Calculated properties

compound & symmetry & system & theory & remark & result & experiment \\
\hline
Pt$_2$Te$_3$ & #164 & - & rev-vdW-DF2 & - & calculated density 9.00 g/cm3; energy above the convex hull of competing phases 196 meV atom⁻¹; density of states at the Fermi energy 0.47 per eV per atom & - \\
GaAuPdSn & #156 & - & PBEsol & - & lowest zone-center optical phonon frequency (negative if imaginary) 75.54 cm⁻¹ & - \\
barium gadolinium niobate double perovskite & #87 & neutral oxygen-site vacancy & r2SCAN & - & change in net spin moment caused by a single vacancy 2 μB & - \\
Bi2O3 & Cm & - & HSE06 & - & theoretical band gap E$_g$ 2.84 eV & Bi2O3 (phase not stated): band gap 2.8 eV (300 K, direct) \\
MgGeSb$_2$I$_4$ & #156 & - & derived from a calculation of effective masses (r2SCAN on HSE06+D3's structure, without spin-orbit coupling) & - & avg. in-plane m$_h$* from r2SCAN 1.00 m0 & - \\
geikielite (magnesium titanium trioxide) & #148 & - & LDA & doubtful & hole conductivity effective mass (directional harmonic mean) 2.384 m0 & - \\
CsGaTe$_2$ & #15 & - & r2SCAN+rVV10 & - & heat of formation -0.87 eV/atom & - \\
MnV$_2$S$_4$ & #43 & - & r2SCAN+rVV10 & - & theoretical band gap E$_g$ 0.00 eV & - \\
Rh2O3 & Pbcn & - & DD-r2SCANH with spin-orbit coupling & - & excess of the smallest direct bandgap over the fundamental bandgap at the DD-r2SCANH level 0.00 eV & - \\
MnB$_2$O$_4$ & #60 & double counting: following, kelvin: 600 & PBEsol+DMFT at 600 K & - & magnetic-ion character at the poorer band edge in DMFT, set to 0 if gapless or if a wide band determines the gap 2 %; site-averaged persistent magnetic moment μ_Mn in DMFT 4.9 μB & - \\
zincblende aluminium arsenide & #216 & at 2 GPa & HSE06@PBE & - & theoretical band gap E$_g$ 2.06 eV & AlAs (F-43m) at ambient pressure: band gap 2.2 eV (298 K) \\
W2MoSe4S2 & P3m1 & - & r2SCAN+D4 & - & calculated density 7.20 g/cm3; energy above the convex hull of competing phases 36 meV atom⁻¹ & - \\